## BaIrSn (C2/m)
r²SCAN results
ΔE_hull: 21 meV per atom
cohesive energy: 4.70 eV atom⁻¹
density of states at the Fermi level: 0.41 per eV per atom
unenhanced Sommerfeld coefficient γ: 2.91 mJ/(mol K²)
D_calc: 8.63 g/cm³
formation energy per atom including spin-orbit coupling: -0.555 eV atom⁻¹

## SnBi (Fmmm)
r2SCAN+rVV10 results
ΔE_hull: 84 meV per atom
cohesive energy: 2.92 eV atom⁻¹
density of states at the Fermi level: 0.46 per eV per atom
unenhanced Sommerfeld coefficient γ: 2.16 mJ/(mol K²)
D_calc: 8.99 g/cm³
formation energy per atom including spin-orbit coupling: 0.095 eV atom⁻¹

## Ag3MnCl7 (Cm)
r2SCAN+U+rVV10 results
ΔE_hull: 91 meV per atom
density of states at the Fermi level: 0.43 per eV per atom
unenhanced Sommerfeld coefficient γ: 11.2 mJ/(mol K²)
D_calc: 3.90 g/cm³

## La2Pd3GaSi4 (P-4m2)
r²SCAN results
ΔE_hull: 15 meV per atom
cohesive energy: 5.03 eV atom⁻¹
density of states at the Fermi level: 0.33 per eV per atom
unenhanced Sommerfeld coefficient γ: 7.8 mJ/(mol K²)
D_calc: 7.01 g/cm³

## Sr2F5 (Ibam)
r²SCAN results
ΔE_hull: 32 meV per atom
cohesive energy: 4.75 eV atom⁻¹
density of states at the Fermi level: 0.10 per eV per atom
unenhanced Sommerfeld coefficient γ: 1.54 mJ/(mol K²)
D_calc: 4.58 g/cm³

## NiIrAu (P4/nmm)
r²SCAN results
ΔE_hull: 68 meV per atom
cohesive energy: 5.01 eV atom⁻¹
density of states at the Fermi level: 0.77 per eV per atom
unenhanced Sommerfeld coefficient γ: 5.46 mJ/(mol K²)
D_calc: 17.53 g/cm³
formation energy per atom including spin-orbit coupling: 0.040 eV atom⁻¹

## CePd2Ga2 (P4/nmm)
r²SCAN results
ΔE_hull: 7 meV per atom
cohesive energy: 4.39 eV atom⁻¹
density of states at the Fermi level: 0.73 per eV per atom
unenhanced Sommerfeld coefficient γ: 8.65 mJ/(mol K²)
D_calc: 8.49 g/cm³

## TiPd15Sn4 (P4/mmm)
r²SCAN results
ΔE_hull: 0.0 meV per atom
cohesive energy: 4.50 eV atom⁻¹
density of states at the Fermi level: 0.20 per eV per atom
unenhanced Sommerfeld coefficient γ: 9.4 mJ/(mol K²)
D_calc: 11.16 g/cm³
formation energy per atom including spin-orbit coupling: -0.529 eV atom⁻¹

## Tl2AgSnTe4 (C2)
r2SCAN+rVV10 results
ΔE_hull: 57 meV per atom
cohesive energy: 2.87 eV atom⁻¹
density of states at the Fermi level: 0.34 per eV per atom
unenhanced Sommerfeld coefficient γ: 6.40 mJ/(mol K²)
D_calc: 7.15 g/cm³
formation energy per atom including spin-orbit coupling: -0.169 eV atom⁻¹

## Ac3N3Br (R-3)
r2SCAN+rVV10 results
ΔE_hull: 95 meV per atom
cohesive energy: 5.37 eV atom⁻¹
density of states at the Fermi level: 0.31 per eV per atom
unenhanced Sommerfeld coefficient γ: 5.18 mJ/(mol K²)
D_calc: 7.22 g/cm³
formation energy per atom including spin-orbit coupling: -1.468 eV atom⁻¹

## NaCuIrBr6 (P-31c)
r2SCAN+rVV10 results
ΔE_hull: 62 meV per atom
cohesive energy: 3.07 eV atom⁻¹
density of states at the Fermi level: 0.85 per eV per atom
unenhanced Sommerfeld coefficient γ: 18.09 mJ/(mol K²)
D_calc: 5.44 g/cm³
formation energy per atom including spin-orbit coupling: -0.650 eV atom⁻¹

## BaAg10Ga2 (Fmmm)
r²SCAN results
ΔE_hull: 53 meV per atom
cohesive energy: 2.89 eV atom⁻¹
density of states at the Fermi level: 0.28 per eV per atom
unenhanced Sommerfeld coefficient γ: 8.6 mJ/(mol K²)
D_calc: 8.94 g/cm³

## NiPd4In5 (P4/mmm)
r²SCAN results
ΔE_hull: 35 meV per atom
cohesive energy: 3.78 eV atom⁻¹
density of states at the Fermi level: 0.33 per eV per atom
unenhanced Sommerfeld coefficient γ: 7.8 mJ/(mol K²)
D_calc: 10.35 g/cm³

## CoRh6Pt2 (C2/m)
r²SCAN results
ΔE_hull: 28 meV per atom
cohesive energy: 5.44 eV atom⁻¹
density of states at the Fermi level: 1.24 per eV per atom
unenhanced Sommerfeld coefficient γ: 26.28 mJ/(mol K²)
D_calc: 14.17 g/cm³
formation energy per atom including spin-orbit coupling: -0.023 eV atom⁻¹

## Ti4Mo (I4/m)
r²SCAN results
ΔE_hull: 28 meV per atom
cohesive energy: 4.90 eV atom⁻¹
density of states at the Fermi level: 1.37 per eV per atom
unenhanced Sommerfeld coefficient γ: 16.20 mJ/(mol K²)
D_calc: 5.66 g/cm³
experiment: Ti0.8Mo0.2 (alloy, Im-3m): Sommerfeld coefficient = 7.1 mJ/(mol K²) (quenched, nominal composition, low-temperature specific heat)

## Sc2AuGa2 (P4/mbm)
r²SCAN results
ΔE_hull: 2 meV per atom
cohesive energy: 4.19 eV atom⁻¹
density of states at the Fermi level: 0.50 per eV per atom
unenhanced Sommerfeld coefficient γ: 5.95 mJ/(mol K²)
D_calc: 7.66 g/cm³
formation energy per atom including spin-orbit coupling: -0.771 eV atom⁻¹